DFT results

crystal  symmetry  theory  field gradient Vzz (In) [×10²¹ V/m²]  field gradient's asymmetry (In)  quadrupole coupling size (In) [MHz]  highest NQR line (In) [MHz]
InZn8Au2  C2/m, No. 12  r2SCAN  9.23  0.63  172  27.8